First-principles data

[DFT-r2SCAN] monoclinic ordered CuInSe1.5S0.5 [No. 5]: energy above hull = 2 meV/atom, cohesive energy = 3.47 eV/atom, density = 5.49 g/cm³
[r2SCAN+rVV10] cubic ScKCs2At6 [No. 225]: distance to the next valence band = 0.00 eV
[r2SCAN+U] orthorhombic Ce2NCl2F [No. 72]: mean Bader basin volume (Ce) = 19.2 Å³, mean Bader basin volume (N) = 13.8 Å³, mean Bader basin volume (Cl) = 27.2 Å³, mean Bader basin volume (F) = 12.4 Å³
[DD-RSH-CAM] tetragonal SiSe2 [No. 140], Se monovacancy: transition level above valence band (0/-1) = 3.03 eV, transition level below conduction band (0/-1) = 0.26 eV
[r2SCAN+rVV10 with HSE06 band edges] LiCaYBr6 [P-31c], interstitial H: transition level above valence band (+1/-1) = 2.94 eV, transition level below conduction band (+1/-1) = 2.28 eV
[DFT-PBEsol] Nb [Fddd], +0.75% biaxial strain in the (010) plane: lowest optical phonon at the zone centre (negative if imaginary) = 42.96 cm⁻¹
[r2SCAN shifted to the HSE06 gap] rhombohedral ThBa2P2N6 [No. 166]: onset of direct absorption at 1 per μm = 3.81 eV, calculated onset above band gap = 1.04 eV, onset of direct absorption at 10 per μm = 4.49 eV, direct absorption at 589 nm = 0.00 per μm, efficiency of an ideal solar cell 0.5 μm thick by direct absorption = 0.8 %
[DFT-PBEsol] rhombohedral YLaS2(11-20) surface [No. 166], 3.9 Å film (remark: doubtful): density of states within about 0.2 eV of the Fermi level = 1.064 states/eV per atom
[DFT-r2SCAN] LaYSc3 [C2/m]: shear modulus = 17.3 GPa, Young's modulus = 45.8 GPa, Poisson ratio = 0.32, density = 4.17 g/cm³, hydrostatic bulk modulus = 42.8 GPa, universal anisotropy index = 4.1
[DFT-r2SCAN] monoclinic InPdSr2O6 [No. 14]: quadrupole coupling size (In) = 18.3 MHz, highest NQR line (In) = 2.91 MHz
[DFT-r2SCAN] tetragonal Mo3Nb5 [No. 123]: plasma frequency = 7.11 eV, rms Fermi velocity = 7.06 ×10⁵ m/s, resistivity times mean free path = 7.18 ×10⁻¹⁶ Ω m², lowest plasma frequency = 6.16 eV, highest plasma frequency = 7.54 eV, resistivity times mean free path along best axis = 6.34 ×10⁻¹⁶ Ω m²
[DFT-r2SCAN] PuHO [P4/nmm]: calculated band gap = 0.32 eV
[r2SCAN+rVV10] monoclinic ordered Sr2.5Ca0.5Sb2 [No. 12]: electron density of states mass = 0.89 m_e, effective density of conduction states at 300 K = 2.1e+19 per cm³, distance to the next conduction band = 0.39 eV, hole mass = 0.31 m_e, hole density of states mass = 1.2 m_e, effective density of valence states at 300 K = 3.4e+19 per cm³
[DFT-r2SCAN] orthorhombic Ca5Ge2P6 [No. 55], at 600 K: frequency below which heat is carried (50%) = 67 cm-1, frequency below which heat is carried (90%) = 160 cm-1
[DFT-r2SCAN] tetragonal IrV2Ti2 [No. 139]: states at the Fermi level = 0.80 per eV per atom
[MACE-MPA-0 (machine-learned potential)] Pb3GeSe4 [I4/mmm]: elastic constant C44 = 13.76 GPa, Poisson's ratio (Hill average) = 0.291, longitudinal speed of sound in a polycrystal = 3.252 km/s, transverse speed of sound in a polycrystal = 1.765 km/s, elastic Debye temperature = 192.0 K
[r2SCAN+rVV10] monoclinic C12H16CaK2N12O16(110) surface [No. 12], terminated by 2 H over 2 O, from the bulk band edges: surface ionization energy = 6.76 eV
[DFT-r2SCAN] monoclinic OsGd2NaO6 [No. 14]: electrons per atom (filled shells, Gd 5d) = 1.2, band centre from the valence band top (filled shells, Gd 5d) = -3.98 eV, electrons per atom (filled shells, Gd 4f) = 7.1, band centre from the valence band top (filled shells, Gd 4f) = -3.75 eV, electrons per atom (filled shells, Os 5d) = 5.2, band centre from the valence band top (filled shells, Os 5d) = -4.40 eV
[DFT-r2SCAN] cubic PuAcCs2O6 [No. 225]: electron density of states mass = 25 m_e, effective density of conduction states at 300 K = 3e+21 per cm³, distance to the next conduction band of its spin = 0.00 eV, hole mass = 1.4 m_e, hole density of states mass = 2.9 m_e, effective density of valence states at 300 K = 1.2e+20 per cm³
[DFT-r2SCAN] BaSr2ZrO5 [Immm]: shear modulus = 53.3 GPa, Young's modulus = 138 GPa, Poisson ratio = 0.29, density = 5.38 g/cm³, hydrostatic bulk modulus = 109 GPa, universal anisotropy index = 1.4
[DFT-r2SCAN] orthorhombic Ge2Ta2O7 [No. 36]: density = 7.08 g/cm³
[r2SCAN shifted to the HSE06 gap] triclinic Y6O5F8 [No. 1]: refractive index at long wavelengths = 1.73, electronic permittivity = 2.98, refractive index at 589 nm = 1.74, birefringence at long wavelengths = 0.041, birefringence at 589 nm = 0.044, Abbe number = 62
[DFT-r2SCAN] AuCu3-type Sn3Y: volume = 25.9 Å³ per atom
[r2SCAN+rVV10] cubic BiCuSr2 [No. 225]: net magnetic moment = 0.00 μB per atom
[r2SCAN+rVV10] triclinic InCuIBr3 [No. 1]: electron density of states mass = 0.40 m_e, effective density of conduction states at 300 K = 6.2e+18 per cm³, distance to the next conduction band = 2.26 eV, hole mass = 3.7 m_e, hole density of states mass = 4.6 m_e, effective density of valence states at 300 K = 2.5e+20 per cm³
[r2SCAN with spin–orbit coupling] Y2ScIn3Te6 [C2/m] (remark: The undoped crystal's own electrons and holes change the coefficient by 10 μV/K or more up to 10¹⁹ per cm³ at 300 K, up to 10¹⁹ at 600 K and up to 10²⁰ at 900 K, and the second set's often at heavier doping and lower temperature too. Those values, of which some even have their sign reversed, hang on the overlap, and on giving electrons and holes the same relaxation time. r2SCAN can close a real gap. HSE06 gives these bands no gap): undoped conductivity over relaxation time (300 K) = 7.1 ×10¹⁸ per Ω m s, undoped conductivity over relaxation time (600 K) = 9.9 ×10¹⁸ per Ω m s, undoped conductivity over relaxation time (900 K) = 13 ×10¹⁸ per Ω m s
[r2SCAN+rVV10] Fm-3m Pd(110) on P42/mnm SnO2(110) (remark: this method failed a lab check: work of separation): work of separation = 1.66 J/m²
[r2SCAN+U] CrOF [P21/m]: hole mass (along b) = 7.7 m_e, hole mass (along a) = 19 m_e
[rVV10] rhombohedral RbTi2P3O12 [No. 167]: lattice constant a = 8.407 Å, lattice constant c = 23.879 Å [expt.: a = 8.35, c = 23.43 Å (rhombohedral)]
[an optimally tuned hybrid (PBE-based, with a spin-orbit correction)] tetragonal InTlSe2 [No. 140]: calculated excess of the least direct gap over the band gap, by the optimally tuned hybrid = 0.00 eV
[DFT-r2SCAN] orthorhombic RhCuSr2O5 [No. 36]: mean on site force constant (Sr) = 122 N/m, mean on site force constant (Cu) = 221 N/m, mean on site force constant (Rh) = 419 N/m, mean on site force constant (O) = 163 N/m
[MACE-MPA-0 (machine-learned potential)] monoclinic ordered Sn0.1Ge0.9 [No. 8], B-on-Ge substitution (site 4 of 5), 1 in 27: substitution energy = 1.24 eV